Simulation summary

compound; space group; theory; result
LiCr2F6; Pc; r2SCAN+U; "Curie point temperature 36 K; magnetic transition temperature (MFA) 61 K; paramagnetic Curie–Weiss temperature 59 K; total magnon bandwidth W_mag 18 meV; spin wave stiffness parameter D_sw 15 meV Å²; exchange stiffness coefficient 0.41 pJ/m"
Ti3Mn2Ga3; P-62m; DFT-r2SCAN; "Curie point temperature 1490 K; magnetic transition temperature (MFA) 1870 K; paramagnetic Curie–Weiss temperature 1870 K; total magnon bandwidth W_mag 902 meV"
Mg4W2O9; C2/c; r2SCAN+U; "Curie point temperature 8.6 K; magnetic transition temperature (MFA) 34 K; paramagnetic Curie–Weiss temperature 34 K; total magnon bandwidth W_mag 34 meV; spin wave stiffness parameter D_sw 16 meV Å²; exchange stiffness coefficient 0.08 pJ/m"
RbMgZnF6; Imma; DFT-r2SCAN; "Curie point temperature 143 K; magnetic transition temperature (MFA) 212 K; paramagnetic Curie–Weiss temperature 212 K; total magnon bandwidth W_mag 217 meV"